First-principles data

r2SCAN+U gives monoclinic SnNiCu2O4 (No. 10) a maximum phonon frequency of 741 cm-1, a zone-center wavenumber νLO of the highest longitudinal mode of 718 cm-1, a ⟨ωph⟩ of 334 cm-1, a Debye temperature from the mean lattice vibrational frequency of 641 K, a largest frequency gap in the phonon band structure of 43 cm-1 and a zero-point energy of 62.1 meV atom⁻¹.
DFT (r2SCAN) gives trigonal K2SO3 (No. 164) a maximum phonon frequency of 1024 cm-1, a zone-center wavenumber νLO of the highest longitudinal mode of 1024 cm-1, a ⟨ωph⟩ of 327 cm-1, a Debye temperature from the mean lattice vibrational frequency of 628 K, a largest frequency gap in the phonon band structure of 314 cm-1 and a zero-point energy of 60.9 meV atom⁻¹.
DFT (r2SCAN) predicts that monoclinic PuSe2O6 (No. 14) has a maximum phonon frequency of 858 cm-1, a zone-center wavenumber νLO of the highest longitudinal mode of 857 cm-1, a ⟨ωph⟩ of 346 cm-1, a Debye temperature from the mean lattice vibrational frequency of 663 K, a largest frequency gap in the phonon band structure of 76 cm-1 and a zero-point energy of 64.3 meV atom⁻¹.
DFT (r2SCAN) predicts that trigonal GaInAg2O4 (No. 164) has a maximum phonon frequency of 674 cm-1, a ⟨ωph⟩ of 300 cm-1, a Debye temperature from the mean lattice vibrational frequency of 575 K, a largest frequency gap in the phonon band structure of 24 cm-1, a zero-point energy of 55.8 meV atom⁻¹ and a constant-volume specific heat capacity at 298 K of 0.349 kJ/(kg K).
r2SCAN+U+rVV10 gives monoclinic CrCl3 a maximum phonon frequency of 395 cm-1, a zone-center wavenumber νLO of the highest longitudinal mode of 389 cm-1, a ⟨ωph⟩ of 218 cm-1, a Debye temperature from the mean lattice vibrational frequency of 419 K, a largest frequency gap in the phonon band structure of 19 cm-1 and a zero-point energy of 40.6 meV atom⁻¹. As measured, CrCl3 (phase not stated) has a Debye temperature of 100 K (calorimetric).